Calculated properties

Calculations on V4AlC2As (P-6m2) with r²SCAN yield an energy above hull of 52 meV/atom, a cohesive energy of 5.63 eV/atom, a states at Fermi level of 0.49 per eV per atom, an unenhanced Sommerfeld coefficient of 9.28 mJ/(mol K²) and a density of 5.78 g/cm³.
With r²SCAN, we obtain for CaCo2Si (R-3m, #166) an energy above hull of 45 meV/atom, a cohesive energy of 4.37 eV/atom, a states at Fermi level of 0.30 per eV per atom, an unenhanced Sommerfeld coefficient of 2.84 mJ/(mol K²) and a density of 4.30 g/cm³.
Calculations on AuSnTe (Pmn21, #31) with r2SCAN+rVV10 yield an energy above hull of 30 meV/atom, a cohesive energy of 3.43 eV/atom, a states at Fermi level of 0.43 per eV per atom, an unenhanced Sommerfeld coefficient of 3.06 mJ/(mol K²), a density of 9.15 g/cm³ and a formation energy with spin-orbit coupling of -0.169 eV/atom.
With r²SCAN, we obtain for Sc2IrGa6 (Cmmm, #65) an energy above hull of 75 meV/atom, a cohesive energy of 4.14 eV/atom, a states at Fermi level of 0.31 per eV per atom, an unenhanced Sommerfeld coefficient of 6.57 mJ/(mol K²), a density of 7.61 g/cm³ and a formation energy with spin-orbit coupling of -0.556 eV/atom.
Calculations on Pd3CuZn6 (P21/m, #11) with r²SCAN yield an energy above hull of 28 meV/atom, a cohesive energy of 2.89 eV/atom, a states at Fermi level of 0.29 per eV per atom, an unenhanced Sommerfeld coefficient of 6.8 mJ/(mol K²) and a density of 9.41 g/cm³.
With r²SCAN, we obtain for YNiSn (Pnma, #62) an energy above hull of 0.0 meV/atom, a cohesive energy of 4.72 eV/atom, a states at Fermi level of 0.52 per eV per atom, an unenhanced Sommerfeld coefficient of 3.69 mJ/(mol K²), a density of 7.28 g/cm³ and a formation energy with spin-orbit coupling of -0.709 eV/atom.
Calculations on ZrPd2Au2 (C2/m) with r²SCAN yield an energy above hull of 0.0 meV/atom, a cohesive energy of 4.76 eV/atom, a states at Fermi level of 0.43 per eV per atom, an unenhanced Sommerfeld coefficient of 5.10 mJ/(mol K²), a density of 13.68 g/cm³ and a formation energy with spin-orbit coupling of -0.629 eV/atom.
With r²SCAN, we obtain for LaCuAs (P63/mmc, #194) an energy above hull of 162 meV/atom, a cohesive energy of 4.63 eV/atom, a states at Fermi level of 0.77 per eV per atom, an unenhanced Sommerfeld coefficient of 5.43 mJ/(mol K²) and a density of 7.15 g/cm³.